Simulation summary

In0.125Al0.5625Ga0.3125N/GaN, coherently strained to (10−10)-oriented ZnO was studied in HSE06+SOC (remark: this method failed a lab check: barrier for holes), where its band offset VBM(In0.125Al0.5625Ga0.3125N) − VBM(GaN) equals -0.309 eV. Within r²SCAN+SOC, GaPtNi4 (space group Imma) is found to have a μ₀M_spin of 0.36 T. Within r²SCAN+rVV10, UY2K3S6 (space group C2/m) is found to have an average electron effective mass of 0.48 mₑ. Within r²SCAN+rVV10, orthorhombic ScSi (111)/tetragonal ZrSiO4 (110) is found to have a shortest film–substrate distance of 1.85 Å and an interface dipole of 0.03 eV. Within r²SCAN+rVV10, Ru (0001) on Sn-terminated SrSnO3 (010) (remark: this method failed a lab check: a work of adhesion's change between two substrates) is found to have an interfacial work of separation of 2.31 J/m², a min(W_sep, 2γ_metal) of 2.31 J/m² and an equilibrium contact angle of 107 deg. Within HSE06, TaZrCeN3 (space group P2_1/m) is found to have a calculated band gap including spin-orbit coupling of 0.00 eV. W3Cr (space group Fm-3m) was studied in SevenNet-l3i5 (machine-learned potential) (remark: without LO-TO splitting), where its highest Γ-point phonon frequency equals 147 cm-1. CrAl3Zn2O8 (space group R-3m) (300 K) was studied in r²SCAN+U, where its 50% quantile of the κ_L-weighted phonon frequency distribution equals 92 cm-1 and its 90% quantile of the κ_L-weighted phonon frequency distribution equals 270 cm-1.